Calculations on Rb2TeSe2 (No. 36) (at 300 kelvin) with r2SCAN+rVV10 yield an ω at 50% κ_ph accumulation (100 nm grains) of 33 cm^-1 and an ω at 90% κ_ph accumulation (100 nm grains) of 86 cm^-1.
With r²SCAN, we obtain for BaPd2Sn2 (C2/m) a number of electrons in occupied 5p states per Sn atom of 2.9 and a mean energy of the filled tin 5p states measured from the Fermi level of -2.58 eV.